Calculated properties

We ran PBEsol+DMFT on WMoC2 in Pmm2 and found that its electronic specific heat coefficient is 1.720 mJ/(mol K²).
When AuNiIr4 in P4/mmm is calculated with PBEsol+DMFT, the electronic specific heat coefficient is 15.768 mJ/(mol K²).
We ran PBEsol+DMFT on Fe5BGe2 in I4/mcm (+1% biaxial strain in the (100) plane) and found that its electronic specific heat coefficient is 78.896 mJ/(mol K²).
We ran PBEsol+DMFT on MgCoPt2B in P4/mmm and found that its electronic specific heat coefficient is 3.565 mJ/(mol K²).
When AuPt2Ti3 in P4/mmm is calculated with PBEsol+DMFT, the electronic specific heat coefficient is 23.718 mJ/(mol K²).
We ran PBEsol+DMFT on In3TiSc2 in P4/mmm and found that its electronic specific heat coefficient is 21.774 mJ/(mol K²).
When MoW2GeC4 in P3m1 (using the W2MoSiC4 cell parameters) is calculated with PBEsol+DMFT, the electronic specific heat coefficient is 9.088 mJ/(mol K²).
When NbZr2Sb in P4/mmm is calculated with PBEsol+DMFT, the electronic specific heat coefficient is 6.288 mJ/(mol K²).
We ran PBEsol+DMFT on Mo2PbBaO6 in Fm-3m and found that its electronic specific heat coefficient is 15.47 mJ/(mol K²).
We ran PBEsol+DMFT on Ir8Fe3 in C2/m and found that its electronic specific heat coefficient is 54.27 mJ/(mol K²).
We ran PBEsol+DMFT on Ni2YGe2 in I4/mmm and found that its electronic specific heat coefficient is 8.780 mJ/(mol K²).
When PdV in Pmma (uniaxial [100] strain of +1.5%, laterally clamped) is calculated with PBEsol+DMFT, the electronic specific heat coefficient is 9.588 mJ/(mol K²).
We ran PBEsol+DMFT on AlRuW2 in I4/mmm and found that its electronic specific heat coefficient is 7.376 mJ/(mol K²).
When RuW2 in P4/mmm (using the Ta2Ru cell parameters) is calculated with PBEsol+DMFT, the electronic specific heat coefficient is 11.406 mJ/(mol K²).
We ran PBEsol+DMFT on D019 Fe3Ge in P63/mmc and found that its electronic specific heat coefficient is 100.00 mJ/(mol K²).
We ran PBEsol+DMFT on Ca3CoC4 in C2/m (+0.5% biaxial strain in the (100) plane) and found that its electronic specific heat coefficient is 18.352 mJ/(mol K²).